We ran r2SCAN+rVV10 on Ba3AgNbS6 (R-3c) and found that its volume is 25.6 Å³/atom.
We ran r2SCAN with HSE06 band edges on an As_Se center in orthorhombic iron diselenide (remark: further charges may be stable) and found that its zero phonon line (electron capture at charge 0) is 0.95 eV, its relaxation energy (electron capture at charge 0) is 0.23 eV, its mean phonon energy (electron capture at charge 0) is 29 meV, its lower bound on the Huang Rhys factor (electron capture at charge 0) is 8.1, its classical barrier to nonradiative capture (electron capture at charge 0) is 0.55 eV and its emission peak if radiative (electron capture at charge 0) is 0.72 eV.